C₁₁H₁₂N₂O (space group P2₁) was studied in r2SCAN+rVV10, where its energy above hull equals 197 meV/atom, its cohesive energy equals 4.91 eV/atom and its density equals 1.38 g/cm³.
Sr8TiSb (space group P4/nmm) (wavelength: 555, thickness: 10) was studied in DFT (r2SCAN), where its least plasma energy over polarisations equals 0.27 eV, its ratio of the second-greatest to the greatest of the three principal plasma energies equals 1, its width of the clear window above the lowest plasmon equals 0.00 eV, its reflectance at 555 nm equals 60 %, its plasmonic quality −ε1/ε2 at 555 nm equals 1.05 and its lightness L* equals 82.
MnHC₂O₃ (space group P2₁/c) was studied in DFT (r2SCAN), where its electrons per atom (filled shells, Mn 3d) equals 5.2, its band centre from the valence band top (filled shells, Mn 3d) equals -2.06 eV, its electrons per atom (filled shells, H 1s) equals 0.3, its band centre from the valence band top (filled shells, H 1s) equals -7.78 eV, its electrons per atom (filled shells, C 2p) equals 2.2 and its band centre from the valence band top (filled shells, C 2p) equals -7.34 eV.
Within DFT-PBEsol, hafnium oxide (HfO₂) (space group Pca2₁) is found to have a mean electron effective mass of 1.91 m_e.